Formula  Space group  Method  Density of electronic states at ε_F [per eV per atom]
Ga4ZnAg3Sr2  P-4m2, no. 115  r²SCAN  0.42
PtCu2Si  Imm2, no. 44  r²SCAN  0.38
ZnPt6Mo  P4/mmm, no. 123  r²SCAN  0.52
AlTi2Sc  Cmcm, no. 63  r²SCAN  0.76
AuTi3H3  Pm-3n, no. 223  r²SCAN  0.34
AgRh5Y2Ge2  P4/mbm, no. 127  r²SCAN  0.42
ordered Sr0.5Ca0.5Mg3  Amm2, no. 38  r²SCAN  0.59
SrTaRh2  P4/mmm  r²SCAN  0.82
Pd6NbCa  P4/mmm, no. 123  r²SCAN  0.21
BaPa2Se5  I4/mcm  r2SCAN+rVV10  0.42
Ca2Pt2Zn15  R-3m  r²SCAN  0.24
Ag4Au3In  C2/m  r²SCAN  0.27
Ti5B2Te  I4/mcm, no. 140  r²SCAN  0.93
ordered Hf0.75Zr0.25Pt3  P4/mmm, no. 123  r²SCAN  0.051
Co2NdAs2  I4/mmm, no. 139  r²SCAN  0.38
Y6PtZn5  Cmmm  r²SCAN  0.69
Y8SbP3Te4  R-3m, no. 166  r2SCAN+rVV10  0.35
GaCoTi4  P4/mcc, no. 124  r²SCAN  1.17
PbEu2  Pnma, no. 62  r²SCAN  0.12
Rh3V2Si  Cmmm, no. 65  r²SCAN  0.45
PdY5Se4  C2/m, no. 12  r²SCAN  0.50
Ni12FeSb3  P4/mmm, no. 123  r²SCAN  0.88
In7Co2Mg3  C2/c, no. 15  r²SCAN  0.35
Zn5Ag4Hf  P4/mmm, no. 123  r²SCAN  0.33